DFT results

r²SCAN gives the HfZr5N5(010) surface (C2/m) (HfZr5N5-terminated, with HfZr5N5 beneath) an outward displacement of the outermost Hf atoms relative to the slab centre of -0.16 Å, an outward displacement of the outermost Zr atoms relative to the slab centre of -0.09 Å and an outward displacement of the outermost N atoms relative to the slab centre of 0.06 Å.

r²SCAN predicts that the Ba2PdO3(110) surface (Immm) (terminated by a half-occupied layer of O, with Ba2PdO2 beneath) has an outward displacement of the outermost O atoms relative to the slab centre of -0.35 Å.

r²SCAN gives the CdSO4(010) surface (Cmcm) (terminated by 2 O, with S beneath) an outward displacement of the outermost O atoms relative to the slab centre of -0.21 Å.

r2SCAN+rVV10 predicts that the Ba2SnTe5(001) surface (Pnma) (terminated by 2 Te, with Sn beneath) has an outward displacement of the outermost Te atoms relative to the slab centre of 0.00 Å.

r²SCAN gives the (001) surface of FeB (Cmcm) (ending in half a plane of FeB over FeB) an outward displacement of the outermost Fe atoms relative to the slab centre of -0.24 Å and an outward displacement of the outermost B atoms relative to the slab centre of -0.18 Å.

r2SCAN+rVV10 predicts that the HgP2(0001) surface (P63/mmc) (terminated by a half-occupied layer of Hg, with P beneath) has an outward displacement of the outermost Hg atoms relative to the slab centre of -0.05 Å.

r²SCAN gives the (10-10) surface of 2H-AgInO2 (P63/mmc) (ending in AgO2 over 2 In) an outward displacement of the outermost Ag atoms relative to the slab centre of -0.14 Å and an outward displacement of the outermost O atoms relative to the slab centre of -0.03 Å.

r2SCAN+rVV10 predicts that the Ba5Se4S(105) surface (Immm) (Ba5Se4S-terminated, with Ba5Se4S beneath) has an outward displacement of the outermost Ba atoms relative to the slab centre of -0.06 Å, an outward displacement of the outermost Se atoms relative to the slab centre of -0.01 Å and an outward displacement of the outermost S atoms relative to the slab centre of -0.11 Å.